DFT results

MACE-MPA-0 (machine-learned potential) predicts that MgZnO2 (Cm) has a unit cell volume of 98.07 Å³ and a number of formula units Z of 2.

SevenNet-l3i5 (machine-learned potential) gives Sr$_5$Hg$_4$Al (P4/mmm) a unit cell volume (Z = 1) of 321.4 Å³.

rVV10 gives 3R-MoSSe (R3m) a cell volume (hexagonal axes) of 178.3 Å³ and a number of atoms in the cell of 9.

r²SCAN+rVV10 gives PbO (lead(II) oxide) (Aem2) a conventional cell volume (Z = 4) of 149.6 Å³.

r²SCAN predicts that EuGe2-type calcium disilicide has a unit cell volume (Z = 1) of 64.23 Å³ and a volume per atom of 21.41 Å³.

r²SCAN gives Y$_2$V$_2$O$_7$ (Fd$\bar{3}$m) a unit cell volume of 1000 Å³ and a number of atoms in the cell of 88.

r²SCAN+rVV10 predicts that PbZn4Se3Te2 (R3m) has a conventional cell volume (hexagonal axes, 30 atoms) of 812.1 Å³.

r²SCAN gives ZrIn$_2$Ga (I4/mmm) a cell volume (8 atoms) of 165.0 Å³.